r2SCAN gives MoNb₄Ge₃ [I4/mcm] a K_0 of 200 GPa. PBEsol predicts that CdGeCl₆ [R-3] (same cell size and shape as CdSnCl₆) has a K_0 of 17 GPa. r2SCAN+rVV10 gives bismuth diselenide [C2/m] a K_0 of 21 GPa. r2SCAN gives Co₂BaGeP [I4mm] a K_0 of 86 GPa. r2SCAN predicts that TiRu6Ga5 [Cmmm] has a K_0 of 228 GPa. r2SCAN gives Pt₃Pd₃Fe₂ [R-3m] a K_0 of 218 GPa. HISS predicts that Pt5PbGe [P4/mmm] has a K_0 of 209 GPa. PET-MAD-S 1.6 (machine-learned potential) gives Sn₃TiS₈ [R-3m] a K_0 of 47 GPa. r2SCAN predicts that Ru₂Mo [C2/m] has a K_0 of 306 GPa. r2SCAN predicts that Rh3PtSn4 [Pm] has a K_0 of 127 GPa. r2SCAN+rVV10 predicts that HfOs₂Ge [Fm-3m] has a K_0 of 261 GPa. r2SCAN+U predicts that CoCaP₂O₇ [P-1] has a K_0 of 78 GPa. r2SCAN gives Pt₄NiCo₅ [Pmmm] a K_0 of 226 GPa. r2SCAN gives Sn₃GaSr₄ [Amm2] a K_0 of 36 GPa. r2SCAN gives YbNaSiO₄ [Pnma] a K_0 of 109 GPa. r2SCAN+rVV10 gives H₅O₂BF₄ [P2₁/c] a K_0 of 20 GPa.